DFT results

Crystal & Space group & Case & Theory & Maximum n-type power factor (direction-averaged, from a model fitted to full matrix elements) [μW/(cm K²)] \\
\hline
Li3Zn2SbO6 & C2/m & carriers: electrons & a model fitted to full electron-phonon transport (PBEsol, on bands fitted to HSE06's) & 3.0 \\